r²SCAN+rVV10 gives monoclinic LiAg2IrCl8 (space group P2/m) a highest spin moment in any atom-centred sphere of 0.27 Bohr magnetons.
DFT-r2SCAN gives tetragonal Co2PdPtSi2 (space group P4mm) a magnitude of ms(Co) with SOC of 0.28 Bohr magnetons and a total spin mag. moment incl. SO coupling of 0.52 μB per formula unit.
DFT-r2SCAN predicts that orthorhombic NaCu2NbS4 (space group Ama2) has a NLO coefficient d_powder of 6.29 pm/V, a largest nonlinear optical coefficient d with fundamental and second harmonic polarised in the same direction of 9.45 pm/V and a Miller's ratio of 0.115 pm/V.
r²SCAN+rVV10 predicts that SnSb11 (space group P3m1) (remark: metallic, and in good metals electrons carry most of the heat) has a B/G of 1.71, a vl of 3.20 km/s, a transverse acoustic velocity of 1.83 km/s, an average sound velocity of 2.04 km/s, a Debye temperature (ΘD) of 194 K and a κ_min of 0.39 W m⁻¹ K⁻¹.
AK13 gives rhombohedral PbB2SiO6 (space group R-3) (remark: doubtful) an orientationally averaged effective hole mass (harmonic average) of 1.787 m0.
r²SCAN+U predicts that trigonal Sr3CoTi2O9 (space group P-3m1) has a frequency of the highest phonon mode of 832 cm^-1, a highest zone-centre LO frequency of 831 cm^-1, a ⟨ωph⟩ of 326 cm^-1, a Debye temperature from the mean phonon frequency of 625 K, a max. phononic bandgap width of 160 cm^-1 and a zero-point vibrational energy (ZPVE) of 60.6 meV/atom.
DFT-HSE06 gives Sr2TmMoO6 (space group C2/m) (remark: 4f levels left out) a calculated min. direct gap of 1.49 eV.
DFT-r2SCAN predicts that orthorhombic Y2PdO4 (space group Pbca) has a V/N of 13 Å³ per atom.
r²SCAN+rVV10 gives RbCaBr3 (space group Pnma) an rms vibrational amplitude of rubidium along a single axis at T = 298 K of 0.193 Å, an rms vibrational amplitude of calcium along a single axis at T = 298 K of 0.130 Å and an rms vibrational amplitude of bromine along a single axis at T = 298 K of 0.177 Å.
DFT-r2SCAN gives Y2PtSn2 (space group C2/m) a total spin mag. moment incl. SO coupling of 0.13 μB per formula unit.
rVV10 gives a sheet of PbI2 (space group P3m1) (1 layer) a cleaving energy of 0.3 J m-2.
r²SCAN+U gives tetragonal Fe2VF6 (space group P4_2/mnm) a V/N of 12 Å³ per atom.
DFT-PBEsol predicts that trigonal HfTi2SiC4 (space group P3m1) has an orientationally averaged effective hole mass (harmonic average) of 1.040 m0, a modulus of rigidity (Hill average) of 56.31 GPa, a Hill-averaged Young's modulus of 152.3 GPa, a second-order elastic constant C11 of 273.0 GPa and a second-order elastic constant C12 of 134.1 GPa.
BEEF-vdW predicts that cubic SrHfIrAl (space group F-43m) has a formation energy per atom of -0.1 eV per atom.
DFT-HSE06 gives monoclinic CdFeF5 (space group C2/c) a max. abs. magnetic moment per Fe atom (within atomic spheres) of 4.09 Bohr magnetons.
DFT-HSE06 predicts that the (001) face of cubic Na3NbSe4 (space group I-43m) (t_film = 14.7 Å) has a calculated Eg of 2.2 eV.
DFT-r2SCAN gives orthorhombic Zr2AuC (space group Cmcm) a formation energy per atom of -0.8 eV per atom.
SevenNet-l3i5 (machine-learned potential) predicts that monoclinic Al2B2AsP3 (space group Pm) has a V/N of 16 Å³ per atom.
DFT-PBEsol predicts that rhombohedral In2Ga3As2Sb3 (space group R3m) (under biaxial strain of -1% in the (10-10) plane) (remark: without LO-TO splitting) has a highest optical phonon frequency at Γ of 250 cm^-1.
r²SCAN+rVV10 predicts that monoclinic CsEu2I5 (space group P2_1/c) has an average QTAIM charge of Cs of 0.81 e, an average QTAIM charge of Eu of 1.49 e and an average QTAIM charge of I of -0.76 e.
r²SCAN+rVV10 gives Pb4O2(SO4)(OH)2 (space group P-1) a B/G of 3.34, a vl of 2.57 km/s, a transverse acoustic velocity of 1.19 km/s, an average sound velocity of 1.34 km/s, a Debye temperature (ΘD) of 161 K and a κ_min of 0.45 W m⁻¹ K⁻¹.
DFT-PBEsol predicts that Ti2S (space group P63/mmc) (remark: without LO-TO splitting) has a highest optical phonon frequency at Γ of 371 cm^-1.
DFT-r2SCAN predicts that rhombohedral InGa4P3Sb2 (space group R3m) (under biaxial strain of +1.5% in the (0001) plane) has a V/N of 25 Å³ per atom.
r²SCAN with HSE06 band edges predicts that Ag vacancy in La3AgO6 (space group P2/m) (in equilibrium with the phases into which the crystal would decompose) has a formation energy at the VBM for charge state +3 of -0.68 eV, a formation energy at the VBM for charge state +2 of 0.33 eV, a formation energy at the VBM for charge state 0 of 3.08 eV, a formation energy at the VBM for charge state -1 of 4.56 eV, a formation energy at the VBM for charge state -2 of 6.67 eV and a formation energy at the VBM for charge state -3 of 7.92 eV.
N12 predicts that SrCu2Cd (space group R-3m) (remark: without LO-TO splitting) has a highest optical phonon frequency at Γ of 184 cm^-1.
DFT-r2SCAN gives Na5Sn2 (space group R-3m) an average QTAIM charge of Na of 0.75 e and an average QTAIM charge of Sn of -1.88 e.
DFT-r2SCAN predicts that Ca2NbO3N (space group Cmc21) has a root-mean-square displacement of calcium atoms along a at 298 K of 0.074 Å, an RMS atomic displacement (Ca, b axis, 298 K) of 0.084 Å, a root mean square atomic displacement (Ca, ∥ c, 298 K) of 0.085 Å, a root-mean-square displacement of niobium atoms along a at 298 K of 0.065 Å, an RMS atomic displacement (Nb, b axis, 298 K) of 0.062 Å and a root mean square atomic displacement (Nb, ∥ c, 298 K) of 0.060 Å.
r²SCAN+rVV10 gives RbLaTeBr2 (space group Cmcm) a V/N of 39 Å³ per atom.
DFT-HSE06 gives tetragonal CeNiPdP2 (space group P4/nmm) a calculated Eg of 0.0 eV.
r²SCAN+rVV10 predicts that the (01-1) surface of TeSe5 (space group P1) has a surface formation energy of 0.2 J m-2.
DFT-r2SCAN gives monoclinic InGa2P2As (space group Cm) an orientationally averaged effective hole mass (harmonic average) of 0.182 m0.
r²SCAN+rVV10 gives Fm-3m Ag(111) on F-43m GaSb(111)B, fit 2 a closest atomic contact across the interface of 2.60 Å and an interface dipole of 0.116 eV.